Computed values

[r2SCAN meta-GGA] Zr2NiPtCu2In2 (P-4m2): electrons per atom (filled shells, Cu 3d) = 9.7, band centre from the Fermi level (filled shells, Cu 3d) = -3.22 eV, electrons per atom (filled shells, In 5s) = 1.2, band centre from the Fermi level (filled shells, In 5s) = -6.64 eV, electrons per atom (filled shells, In 5p) = 2.7, band centre from the Fermi level (filled shells, In 5p) = -3.18 eV
[r2SCAN meta-GGA] Ta2NbGa (P4/mmm): electrons per atom (filled shells, Ta 5d) = 3.9, band centre from the Fermi level (filled shells, Ta 5d) = -2.10 eV, electrons per atom (filled shells, Nb 4d) = 4.3, band centre from the Fermi level (filled shells, Nb 4d) = -1.99 eV, electrons per atom (filled shells, Ga 4s) = 1.1, band centre from the Fermi level (filled shells, Ga 4s) = -7.28 eV
[r²SCAN+rVV10] C12H13BF2O4 (P-1): electrons per atom (filled shells, C 2p) = 2.7, band centre from the valence band top (filled shells, C 2p) = -5.10 eV, electrons per atom (filled shells, H 1s) = 0.7, band centre from the valence band top (filled shells, H 1s) = -5.50 eV, electrons per atom (filled shells, B 2p) = 0.9, band centre from the valence band top (filled shells, B 2p) = -7.77 eV
[r2SCAN meta-GGA] Tb3Mn2C6 (P6_3/m): electrons per atom (filled shells, Tb 5d) = 2.0, band centre from the Fermi level (filled shells, Tb 5d) = -3.85 eV, electrons per atom (filled shells, Mn 3d) = 5.7, band centre from the Fermi level (filled shells, Mn 3d) = -2.70 eV, electrons per atom (filled shells, C 2p) = 3.2, band centre from the Fermi level (filled shells, C 2p) = -5.27 eV
[r²SCAN+rVV10] Ba3Cu2Sb4 (C2/m): electrons per atom (filled shells, Sb 5p) = 4.3, band centre from the Fermi level (filled shells, Sb 5p) = -2.63 eV
[r2SCAN meta-GGA] Y2Zr5Ir3 (Cmc2_1): electrons per atom (filled shells, Y 4d) = 2.1, band centre from the Fermi level (filled shells, Y 4d) = -1.89 eV, electrons per atom (filled shells, Zr 4d) = 3.0, band centre from the Fermi level (filled shells, Zr 4d) = -2.08 eV, electrons per atom (filled shells, Ir 5d) = 7.9, band centre from the Fermi level (filled shells, Ir 5d) = -3.18 eV
[r²SCAN+U] BiNi2FeO6 (R3): electrons per atom (filled shells, Bi 6s) = 1.1, band centre from the valence band top (filled shells, Bi 6s) = -9.43 eV, electrons per atom (filled shells, Bi 6p) = 1.1, band centre from the valence band top (filled shells, Bi 6p) = -4.79 eV, electrons per atom (filled shells, Ni 3d) = 8.2, band centre from the valence band top (filled shells, Ni 3d) = -2.58 eV
[r2SCAN meta-GGA] LaMoRuP2 (I-4m2): electrons per atom (filled shells, Ru 4d) = 7.5, band centre from the Fermi level (filled shells, Ru 4d) = -2.77 eV, electrons per atom (filled shells, P 3p) = 3.4, band centre from the Fermi level (filled shells, P 3p) = -4.48 eV
[r2SCAN meta-GGA] Sc2Ru5ZnB2 (P4/mbm): electrons per atom (filled shells, Sc 3d) = 1.8, band centre from the Fermi level (filled shells, Sc 3d) = -2.21 eV, electrons per atom (filled shells, Ru 4d) = 7.4, band centre from the Fermi level (filled shells, Ru 4d) = -2.33 eV, electrons per atom (filled shells, Zn 3d) = 9.9, band centre from the Fermi level (filled shells, Zn 3d) = -6.97 eV
[r2SCAN meta-GGA] Na2Pb(BO3)2 (R-3): electrons per atom (filled shells, O 2p) = 5.0, band centre from the valence band top (filled shells, O 2p) = -2.47 eV
[r2SCAN meta-GGA] Rh6Zn5Sb (Immm): electrons per atom (filled shells, Rh 4d) = 8.7, band centre from the Fermi level (filled shells, Rh 4d) = -2.31 eV, electrons per atom (filled shells, Zn 3d) = 10, band centre from the Fermi level (filled shells, Zn 3d) = -6.98 eV, electrons per atom (filled shells, Sb 5s) = 1.5, band centre from the Fermi level (filled shells, Sb 5s) = -11.00 eV
[r²SCAN+rVV10] C8F8 (I4_1/a): electrons per atom (filled shells, C 2p) = 2.2, band centre from the valence band top (filled shells, C 2p) = -5.43 eV, electrons per atom (filled shells, F 2p) = 5.3, band centre from the valence band top (filled shells, F 2p) = -5.49 eV
[r2SCAN meta-GGA] La2AgZn2 (C2/m): electrons per atom (filled shells, Zn 3d) = 9.9, band centre from the Fermi level (filled shells, Zn 3d) = -7.31 eV
[r²SCAN+U] Ba3SrY8Cu4O20 (Pm): electrons per atom (filled shells, Ba 5p) = 5.9, band centre from the valence band top (filled shells, Ba 5p) = -11.10 eV, electrons per atom (filled shells, Y 4d) = 1.3, band centre from the valence band top (filled shells, Y 4d) = -2.76 eV, electrons per atom (filled shells, Cu 3d) = 9.2, band centre from the valence band top (filled shells, Cu 3d) = -3.62 eV
[r2SCAN meta-GGA] BaH2SiP4O14 (P-1): electrons per atom (filled shells, Ba 5p) = 6.0, band centre from the valence band top (filled shells, Ba 5p) = -9.75 eV, electrons per atom (filled shells, H 1s) = 0.4, band centre from the valence band top (filled shells, H 1s) = -7.50 eV, electrons per atom (filled shells, Si 3p) = 1.0, band centre from the valence band top (filled shells, Si 3p) = -6.91 eV
[r²SCAN+rVV10] C11H16N2O5S (P-1): electrons per atom (filled shells, N 2p) = 2.8, band centre from the valence band top (filled shells, N 2p) = -6.65 eV, electrons per atom (filled shells, S 3p) = 2.7, band centre from the valence band top (filled shells, S 3p) = -4.30 eV
[r2SCAN meta-GGA] CsRbSbF5 (Cmcm): electrons per atom (filled shells, Sb 5p) = 1.3, band centre from the valence band top (filled shells, Sb 5p) = -3.54 eV, electrons per atom (filled shells, F 2p) = 5.7, band centre from the valence band top (filled shells, F 2p) = -3.14 eV
[r²SCAN+rVV10] C10H6N12O8 (P2_1/c): electrons per atom (filled shells, N 2p) = 3.0, band centre from the valence band top (filled shells, N 2p) = -3.84 eV
[r2SCAN meta-GGA] TmCu4Ag (F-43m): electrons per atom (filled shells, Tm 5d) = 2.6, band centre from the Fermi level (filled shells, Tm 5d) = -2.78 eV, electrons per atom (filled shells, Cu 3d) = 9.7, band centre from the Fermi level (filled shells, Cu 3d) = -3.15 eV, electrons per atom (filled shells, Ag 4d) = 9.8, band centre from the Fermi level (filled shells, Ag 4d) = -5.17 eV
[r2SCAN meta-GGA] Cs2ZnZr2F12·6H2O (P2_1/c): electrons per atom (filled shells, O 2p) = 5.1, band centre from the valence band top (filled shells, O 2p) = -3.32 eV, electrons per atom (filled shells, H 1s) = 0.3, band centre from the valence band top (filled shells, H 1s) = -6.39 eV, electrons per atom (filled shells, F 2p) = 5.6, band centre from the valence band top (filled shells, F 2p) = -2.37 eV
[r²SCAN+rVV10] CsDyCdSe3 (Cmcm): electrons per atom (filled shells, Cs 5p) = 6.0, band centre from the valence band top (filled shells, Cs 5p) = -7.93 eV, electrons per atom (filled shells, Dy 5d) = 1.9, electrons per atom (filled shells, Cd 4d) = 10, band centre from the valence band top (filled shells, Cd 4d) = -8.07 eV, electrons per atom (filled shells, Se 4p) = 4.9
[r2SCAN meta-GGA] K2EuTa5O15 (Pbam): electrons per atom (filled shells, Ta 5d) = 2.3, band centre from the valence band top (filled shells, Ta 5d) = -4.01 eV, electrons per atom (filled shells, O 2p) = 4.9, band centre from the valence band top (filled shells, O 2p) = -2.53 eV
[r²SCAN+rVV10] C24H26N6O4 (P-1): electrons per atom (filled shells, N 2p) = 3.4, band centre from the valence band top (filled shells, N 2p) = -4.62 eV
[r2SCAN meta-GGA] Ga3Sn5F19 (I4cm): electrons per atom (filled shells, Ga 4s) = 0.4, band centre from the valence band top (filled shells, Ga 4s) = -7.49 eV, electrons per atom (filled shells, Ga 4p) = 0.6, band centre from the valence band top (filled shells, Ga 4p) = -5.36 eV, electrons per atom (filled shells, Sn 5s) = 1.8, band centre from the valence band top (filled shells, Sn 5s) = -3.08 eV